First-principles data

Compound; Space group; Case; Functional; Remark; Result; observed
SrCaAg2; Pmma; -; r²SCAN; -; compression modulus 34 GPa; -
Ba2TiSnO6; Fm-3m; Ti on Sn's site, in the growth that favours it most; r2SCAN with HSE06 band edges; further charges may be stable; "ΔE_f(q = 0) with the Fermi energy at the VBM 0.19 eV; ΔE_f(q = -1) with the Fermi energy at the VBM 3.90 eV; ΔE_f(q = -2) with the Fermi energy at the VBM 7.81 eV"; -
Li4ErY3Se8; R-3m; -; HSE06; 4f levels left out; calculated band gap E_g 2.4 eV; -
KPb2CuF8; P-1; -; r²SCAN; -; volume per atom 17 Å^3/atom; -
Rh2Pt; I4/mmm; (100)-oriented surface, 6.8 Å slab; WC; -; E_vac − E_F 4.6 eV; -
WTe2; P-6m2; -; r2SCAN+rVV10; -; volume per atom 26 Å^3/atom; -
Fe0.64Ta0.2Si0.16 glass; -; -; r²SCAN; "a learned potential made the glass; some cells are partly ordered"; specific mass 9.74 g/cm^3; -
NiVO4; P2/c; uniaxial ε_[010] = -2.25%, ε_⊥ = 0; PBEsol+DMFT; -; "maximum PM-phase persistent d-shell moment 0.830 μB; largest instantaneous d-shell magnetic moment 1.397 μB; mass enhancement m*/m 3.096"; -
KTlCdGeTe4; I222; -; r2SCAN+rVV10; -; m_e* 0.54 m₀; -
Ga4SbAs3; Cm; -; HSE06; -; calculated band gap E_g 0.5 eV; GaAs0.75Sb0.25 (alloy, F-43m): band gap 1.08 eV (film, 300 K, photoemission)
Heusler Co2MnSn; -; -; r²SCAN; -; "CIELAB lightness L* 75; colour parameter a* 0.00; CIELAB b* -6; chroma in the CIE L*a*b* colour space 6"; -
BaTlInAs2; C2/m; -; r2SCAN+rVV10; -; "V_zz(Ba) 3.39 ×10²¹ V/m²; η_Q(Ba) 0.34; magnitude of C_Q(Ba) 19.3 MHz; highest pure quadrupole resonance frequency of barium 9.84 MHz; V_zz(Tl) -14.2 ×10²¹ V/m²; η_Q(Tl) 0.65"; -
Cu2SnTe3; Imm2; under 3 GPa pressure; PET-OMat-S (machine-learned potential); -; frequency of the lowest Γ-point optical mode (negative values denote imaginary frequencies) 37.79 cm^-1; -
CsKSb; R-3m; (01-12)-oriented surface; r²SCAN; -; surface energy per unit area 0.2 J/m2; -
Zn5TeSe4; P3m1; start: r²SCAN, carriers: electrons; G0W0@r2SCAN; -; "m_e* (G0W0, lightest direction) 0.14 m₀; G₀W₀ conduction-band effective mass in the heavy-mass direction 0.15 m₀; assured m*_DOS,e (G₀W₀) 0.14 m₀; N_v*K* (electrons, G_0W_0) 1; assured electron complexity factor (G0W0) 1"; -
Cu2CdGeTe2Se2; C2; Sb on Ge's site; r2SCAN+rVV10 with HSE06 band edges; -; "no-phonon line energy for hole trapping by the defect in charge state 0 0.50 eV; relaxation energy E_rel (hole capture, initial charge 0) 0.13 eV; mean phonon energy ħω for hole capture at q = 0 12 meV; lower bound on the Huang–Rhys factor S for hole capture in charge state 0 11.0; classical activation barrier to radiationless hole capture at a centre of charge 0 0.25 eV; peak photon energy emitted if hole capture by the 0 charge state is radiative 0.37 eV"; -
Sn3S5Se; P31m; freestanding sheet, 1-layer; HSE06+D3; -; cleaving energy 0.2 J/m2; -
SrCaMg4Al4N8; P1; +2.25% equibiaxial strain in (001), other strain components zero; PBEsol; -; "strain-induced change in total energy 11.03 meV per atom; average in-plane stress (tensile positive) 6.301 GPa"; -
Rb2NaRhI2Br4; C2/m; -; PBEsol; doubtful; hole effective mass m_h* harmonically averaged over directions 2.954 m₀; -
cavoite (CaV3O7); -; (201)-oriented surface, terminated by O (out of VO), with O, CaO2, CaVO2, V (out of VO) and 2 O beneath; r2SCAN+U; -; sphere-integrated magnetic moment of the topmost vanadium atoms 0.67 μB; -
theta-Al2O3; C2/m; gallium substitutional on aluminum; PBE0; at or just beyond a band edge in HSE06; "(0/-1) CTL above the VBM 7.21 eV; (0/-1) CTL below the CBM 0.11 eV"; -
BeGeAs2; I-42d; -; r²SCAN; -; "magnitude of C_Q(Ge) 1.53 MHz; highest pure quadrupole resonance frequency of germanium 0.255 MHz; V_zz(As) -21.3 ×10²¹ V/m²; η_Q(As) 0.62; magnitude of C_Q(As) 160 MHz; highest pure quadrupole resonance frequency of arsenic 85.2 MHz"; -
NaSbP2S6; P21; -; r²SCAN; -; "electron effective mass m_n* (density of states) 6.0 m₀; effective density of states in the conduction band at room temperature 3.7e+20 cm^-3; energy separation between the two lowest conduction bands 0.08 eV; effective mass (holes) 2.2 m₀; hole DOS effective mass 2.7 m₀; effective density of states in the valence band at room temperature 1.1e+20 cm^-3"; -
Y2Zn3Sn; Pmm2; -; r²SCAN; -; "ε_2^inter(3 eV) 12; ε_2^inter(5 eV) 8.2"; -